First-principles data

Crystal  Symmetry  Case  Theory  Result  expt.
BaZn$_{2}$As$_{2}$  P$\bar{3}$m1  -  r²SCAN+rVV10  heat of formation -0.80 eV atom⁻¹  -
2H-carborundum  P6$_{3}$mc  at a pressure of 1.5 GPa  Vashishta (force field)  minimum optical phonon frequency ω$_{min}$ at the Γ point (imaginary modes negative) 262.8 cm-1  -
tetragonal silicon(IV) sulfide  I$\bar{4}$2d  (001) in-plane biaxial strain of -4.5%  DFT-PBEsol  elastic stiffness coefficient c$_{33}$ 63.41 GPa; elastic stiffness coefficient c$_{44}$ 39.97 GPa; strain energy per atom 5.840 meV per atom; average in-plane stress (σ$_{xx}$ + σ$_{yy}$)/2 (tensile > 0) -0.947 GPa; Poisson's ratio (Hill) 0.216; longitudinal wave speed c$_{L}$ in a polycrystal 4.952 km s⁻¹  -
B2 thorium monotelluride  -  -  r²SCAN+rVV10, for its lowest face  specific surface energy 1.10 J m⁻²; work function 2.62 eV  -
GdZnSi  P$\bar{6}$m2  -  DFT (r2SCAN)  largest local moment 7.18 μB; saturation magnetic polarisation J$_{s}$ 1.43 T; magnitude of the spin polarisation P at the Fermi energy 16 %; energy of the lowest non-ferromagnetic order relative to the ferromagnetic state 8 meV per magnetic atom  -
rutile stannic oxide  P4$_{2}$/mnm  at a pressure of 8 GPa  HSE06@PBE  calculated lowest direct band-gap energy E$_{dir}$ 3.178 eV  SnO2 (P42/mnm): band gap = 3.7 eV (n-type)
Rb$_{3}$YF$_{6}$  I4/mmm  -  DFT (r2SCAN)  magnetic moment 0.00 μB per atom  -
MoSi2-type Ti2Pd  I4/mmm  +1.5% biaxial strain in the (001) plane, other dimensions held  DFT-PBEsol  basal-plane ρλ 10.24 10⁻¹⁶ Ω m²; ρλ along the c-axis 14.42 10⁻¹⁶ Ω m²; strain energy per atom 7.418 meV per atom; average in-plane stress (σ$_{xx}$ + σ$_{yy}$)/2 (tensile > 0) 4.947 GPa  -